{"compound": "RbNiPO4", "space_group": "R-3", "method": "r2SCAN+U", "effective hole mass parallel to the ab plane [mₑ]": 5.1}
{"compound": "K7CaY2B15O30", "space_group": "R32", "method": "DFT-r2SCAN", "effective hole mass parallel to the ab plane [mₑ]": 6.7, "hole mass parallel to the c-axis [mₑ]": 7.7}
{"compound": "YMoF6", "space_group": "R-3", "method": "r2SCAN+U", "effective hole mass parallel to the ab plane [mₑ]": 13}
{"compound": "CaYIO6", "space_group": "P-31c", "method": "DFT-r2SCAN", "effective hole mass parallel to the ab plane [mₑ]": 10, "hole mass parallel to the c-axis [mₑ]": 3.7}
{"compound": "Ba2PaScAs4", "space_group": "P2/m", "method": "r2SCAN+rVV10", "m*h (10° off [101]) [mₑ]": 0.20, "hole eff. mass (b direction) [mₑ]": 0.46, "m*h (5° off [10−1]) [mₑ]": 1.5}
{"compound": "DyTlPo2", "space_group": "R-3m", "method": "r2SCAN+rVV10", "effective hole mass parallel to the ab plane [mₑ]": 0.23, "hole mass parallel to the c-axis [mₑ]": 0.12}
{"compound": "Ba2LaAg5O6", "space_group": "C2/m", "method": "DFT-r2SCAN", "hole band mass in a direction inclined at 14° to [100] [mₑ]": 0.89, "valence-band hole effective mass at an angle of 14° to the reciprocal axis c* [mₑ]": 1.9, "hole eff. mass (b direction) [mₑ]": 14}
{"compound": "Sr2CuRuO6", "space_group": "Cm", "method": "DFT-r2SCAN", "effective mass of holes at 5° to the bc-plane normal [mₑ]": 11, "hole effective mass perpendicular to that direction [mₑ]": 1.9}
{"compound": "ZnIBr2", "space_group": "P1", "method": "r2SCAN+rVV10", "effective mass of holes at 22° to the bc-plane normal [mₑ]": 1.4, "m*h (10° off [01−1]) [mₑ]": 2.0, "m*h (13° off [111]) [mₑ]": 28}
{"compound": "SnS", "space_group": "P-1", "method": "r2SCAN+rVV10", "m*h (2° off [1−10]) [mₑ]": 0.16, "m*h (10° off [111]) [mₑ]": 0.39, "valence-band hole effective mass at an angle of 20° to the reciprocal axis c* [mₑ]": 0.82}
{"compound": "RbTl2SmBr6", "space_group": "R3", "method": "r2SCAN+rVV10", "effective hole mass parallel to the ab plane [mₑ]": 2.0, "hole mass parallel to the c-axis [mₑ]": 7.8}
{"compound": "MnHfSb2O8", "space_group": "Cmmm", "method": "r2SCAN+U", "mh* (∥ a) [mₑ]": 5.6, "hole mass parallel to the c-axis [mₑ]": 6.3}
{"compound": "NaVIO6", "space_group": "P312", "method": "DFT-r2SCAN", "effective hole mass parallel to the ab plane [mₑ]": 3.5, "hole mass parallel to the c-axis [mₑ]": 20}
{"compound": "Li8OsO6", "space_group": "P-1", "method": "DFT-r2SCAN", "hole eff. mass (b direction) [mₑ]": 5.5}
{"compound": "Sn2PoS6", "space_group": "P-31m", "method": "r2SCAN+rVV10", "effective hole mass parallel to the ab plane [mₑ]": 1.6, "hole mass parallel to the c-axis [mₑ]": 1.2}
{"compound": "Cs4PtTe", "space_group": "P4/mmm", "method": "DFT-r2SCAN", "effective hole mass parallel to the ab plane [mₑ]": 6.9, "hole mass parallel to the c-axis [mₑ]": 47}